When Nd_{Ca} in lithium calcium germanate [I-42m, no. 121] (in the growth environment that most promotes this defect) is calculated with r²SCAN with HSE06 band edges, the E_f(q = +1, EF = E_VBM) is -3.50 eV and the E_f(q = -1, EF = E_VBM) is 6.97 eV. When V_{Ba} in BaZrN2 [P4/nmm, no. 129] (in the growth environment that most promotes this defect) is calculated with r²SCAN with HSE06 band edges, the E_f(q = +2, EF = E_VBM) is 3.12 eV and the E_f(q = -2, EF = E_VBM) is 5.14 eV. We ran r²SCAN with HSE06 band edges on Li on Be's site in Be2SnGeP4 [I-4] (site 2c at 0 0.5 0.25, in the growth that favours it most) and found that its E_f(q = 0, EF = E_VBM) is 1.54 eV and its E_f(q = -1, EF = E_VBM) is 1.59 eV. When O_{i} in Ti3O3N2 [Cm, no. 8] (assuming phase equilibrium with the bulk decomposition products) is calculated with r²SCAN with HSE06 band edges, the E_f(q = +4, EF = E_VBM) is -5.20 eV and the E_f(q = -2, EF = E_VBM) is 6.36 eV. When Pr_{Mg} in forsterite (magnesium orthosilicate) [Pnma, no. 62] (4c site at fractional coordinates (0.22, 0.25, 0.49), growth optimized for forming this defect) is calculated with r²SCAN with HSE06 band edges (remark: further charges may be stable), the E_f(q = +1, EF = E_VBM) is -2.69 eV and the E_f(q = -1, EF = E_VBM) is 9.95 eV. When Er_{Zn} in Zn3BeS4 [I-42m, no. 121] (2a site (0, 0, 0), most favorable growth conditions for the defect) is calculated with r²SCAN with HSE06 band edges, the E_f(q = +1, EF = E_VBM) is -0.56 eV, the E_f(q = 0, EF = E_VBM) is 2.79 eV, the E_f(q = -1, EF = E_VBM) is 6.31 eV, the E_f(q = -2, EF = E_VBM) is 10.70 eV and the E_f(q = -3, EF = E_VBM) is 14.64 eV. When Li on Cd's site in CsRb2CdH5 [I4/mcm] (in equilibrium with the phases into which the crystal would decompose) is calculated with r²SCAN with HSE06 band edges (remark: further charges may be stable), the E_f(q = +1, EF = E_VBM) is -0.15 eV and the E_f(q = -1, EF = E_VBM) is 2.84 eV. When interstitial H in Li3SmSb2 [P-3m1] (in the growth that favours it most) is calculated with r²SCAN with HSE06 band edges, the E_f(q = +1, EF = E_VBM) is 1.89 eV, the E_f(q = 0, EF = E_VBM) is 1.44 eV and the E_f(q = -1, EF = E_VBM) is 1.44 eV. When O_{F} in ZnTaO3F [P-1, no. 2] (in the growth environment that most promotes this defect) is calculated with r²SCAN with HSE06 band edges (remark: further charges may be stable), the E_f(q = 0, EF = E_VBM) is 1.81 eV and the E_f(q = -1, EF = E_VBM) is 3.44 eV. We ran r²SCAN with HSE06 band edges on V_{Bi} in Bi4O7 [P-1, no. 2] (2i site, fractional coordinates 0.48, 0.01, 0.76, in equilibrium with the competing phases the host would decompose into) (remark: From another starting structure this defect rearranged the whole cell, so a lower form exists, its energies are upper limits, and its levels may be wrong) and found that its E_f(q = -1, EF = E_VBM) is 3.86 eV. We ran r²SCAN+rVV10 with HSE06 band edges on a vanadium dopant on an As site in stibioclaudetite (SbAsO3) (in the growth environment that most promotes this defect) and found that its E_f(q = +1, EF = E_VBM) is 0.42 eV, its E_f(q = 0, EF = E_VBM) is 2.41 eV, its E_f(q = -1, EF = E_VBM) is 5.75 eV, its E_f(q = -2, EF = E_VBM) is 9.18 eV and its E_f(q = -3, EF = E_VBM) is 13.14 eV. When Li_{Mg} in Ba2MgGa2P4 [C2/m, no. 12] (in the growth environment that most promotes this defect) is calculated with r²SCAN with HSE06 band edges, the E_f(q = +1, EF = E_VBM) is -0.32 eV and the E_f(q = -1, EF = E_VBM) is 0.85 eV. We ran r²SCAN with HSE06 band edges on V_{Si} in ordered Ge0.1875Si0.8125 [P1, no. 1] (1a site (0.5, 0.56, 0.81), most favorable growth conditions for the defect) (remark: further charges may be stable) and found that its E_f(q = 0, EF = E_VBM) is 3.45 eV, its E_f(q = -1, EF = E_VBM) is 4.15 eV, its E_f(q = -2, EF = E_VBM) is 5.27 eV and its E_f(q = -3, EF = E_VBM) is 7.01 eV. When Mn on Mg's site in bridgmanite (MgSiO3) [Pnma] (in the growth that favours it most) is calculated with r²SCAN with HSE06 band edges, the E_f(q = +3, EF = E_VBM) is -4.46 eV, the E_f(q = +2, EF = E_VBM) is -4.27 eV, the E_f(q = +1, EF = E_VBM) is -2.52 eV, the E_f(q = 0, EF = E_VBM) is 0.25 eV and the E_f(q = -1, EF = E_VBM) is 8.21 eV. When Eu_{Bi} in Sr2Bi2O2Se3 [C2/m, no. 12] (in the growth environment that most promotes this defect) is calculated with r²SCAN with HSE06 band edges, the E_f(q = +1, EF = E_VBM) is 1.21 eV, the E_f(q = 0, EF = E_VBM) is 0.58 eV, the E_f(q = -1, EF = E_VBM) is 1.36 eV and the E_f(q = -2, EF = E_VBM) is 3.06 eV. We ran r²SCAN+rVV10 with HSE06 band edges on H_{i} in ordered Hg0.5Zn0.5Se [Pna21, no. 33] (in the growth environment that most promotes this defect) and found that its E_f(q = +1, EF = E_VBM) is 0.64 eV, its E_f(q = 0, EF = E_VBM) is 1.71 eV and its E_f(q = -1, EF = E_VBM) is 3.55 eV. We ran r²SCAN+rVV10 with HSE06 band edges on Cd on Hg's site in HgCdS2 [Pna21] (in the growth that favours it most) and found that its E_f(q = +2, EF = E_VBM) is 0.61 eV and its E_f(q = 0, EF = E_VBM) is -0.10 eV. When Cu_{As} in Cu6Hg3As4S12 [R3, no. 146] (Wyckoff position 9b at (0.17, 0.12, 0.99), most favourable chemical potential limit for the defect) is calculated with r²SCAN with HSE06 band edges (remark: further charges may be stable), the E_f(q = -1, EF = E_VBM) is 1.27 eV, the E_f(q = -2, EF = E_VBM) is 2.25 eV, the E_f(q = -3, EF = E_VBM) is 3.85 eV and the E_f(q = -4, EF = E_VBM) is 4.88 eV. We ran r²SCAN with HSE06 band edges on Al_{Zn} in MgZnSeS [R3m, no. 160] (in the growth environment that most promotes this defect) and found that its E_f(q = +1, EF = E_VBM) is -1.92 eV, its E_f(q = 0, EF = E_VBM) is 1.06 eV and its E_f(q = -1, EF = E_VBM) is 4.60 eV. When Ca_{Y} in YMgInS4 [Imma, no. 74] (in the growth environment that most promotes this defect) is calculated with r²SCAN with HSE06 band edges (remark: further charges may be stable), the E_f(q = +1, EF = E_VBM) is 2.49 eV, the E_f(q = 0, EF = E_VBM) is 1.50 eV and the E_f(q = -1, EF = E_VBM) is 1.97 eV. We ran r²SCAN with HSE06 band edges on Li on Zn's site in AgZnVO4 [I-4] (in equilibrium with the phases into which the crystal would decompose) (remark: further charges may be stable) and found that its E_f(q = 0, EF = E_VBM) is 1.33 eV and its E_f(q = -1, EF = E_VBM) is 2.37 eV. When Ni_{i} in monoclinic zirconia [P21/c, no. 14] (in the growth environment that most promotes this defect) is calculated with r²SCAN with HSE06 band edges (remark: further charges may be stable), the E_f(q = +4, EF = E_VBM) is -4.00 eV, the E_f(q = +3, EF = E_VBM) is -4.53 eV, the E_f(q = +2, EF = E_VBM) is -3.74 eV, the E_f(q = +1, EF = E_VBM) is -0.94 eV and the E_f(q = 0, EF = E_VBM) is 2.89 eV. When Co on Hf's site in perovskite SrHfS3 [Pnma] (in the growth that favours it most) is calculated with r²SCAN with HSE06 band edges, the E_f(q = +3, EF = E_VBM) is -0.40 eV, the E_f(q = +2, EF = E_VBM) is 0.05 eV, the E_f(q = +1, EF = E_VBM) is 1.74 eV, the E_f(q = 0, EF = E_VBM) is 2.63 eV, the E_f(q = -1, EF = E_VBM) is 3.17 eV and the E_f(q = -2, EF = E_VBM) is 3.89 eV. We ran r²SCAN with HSE06 band edges on v_{O} in SrSnV2O8 [C2/c, no. 15] (8f site at (0.23, 0.23, 0.21), most favorable growth conditions for the defect) and found that its E_f(q = +2, EF = E_VBM) is -3.61 eV, its E_f(q = +1, EF = E_VBM) is -0.90 eV, its E_f(q = 0, EF = E_VBM) is 2.35 eV and its E_f(q = -1, EF = E_VBM) is 6.21 eV.